| crystal | space group | functional | result |
|---|---|---|---|
| orthorhombic LaRh | Cmcm | r²SCAN+rVV10 | unit-cell volume (8 atoms) 185.5 Å³ |
| Ta4V6GeSi | P-3m1 | PBEsol | cell volume V (12 atoms) 173.3 Å³ |
| monoclinic As16Mg15P16PbSn16 | C2 | HSEsol | unit cell volume (Z = 2) 3322 Å³ |
| rhombohedral AlLu2O6Sc | R3 | PBE | volume of the unit cell (hexagonal axes, 30 atoms) 354.9 Å³; volume per atom 11.83 Å³ |
| hexagonal silicon diselenide | P6_322 | SevenNet-l3i5 (machine-learned potential) | unit cell volume 422.8 Å³; number of atoms in the cell 12; volume per atom 35.23 Å³ |
| MnP-type chromium arsenide | - | PBE | unit cell volume (8 atoms) 123.9 Å³ |
| monoclinic Ag3Al2GaO6 | C2/m | MACE-MPA-0 (machine-learned potential) | conventional cell volume 284.3 Å³; number of formula units Z 2; volume per atom 11.84 Å³ |
| tetragonal cadmium telluromolybdate | P-42_1m | PBE | volume of the conventional unit cell 270.5 Å³; number of formula units Z 2 |